DFT results

Calculations on Y3Ru3Zn8 [Immm, no. 71] with r²SCAN yield a ρλ along the worst axis of 32.4 ×10⁻¹⁶ Ω m².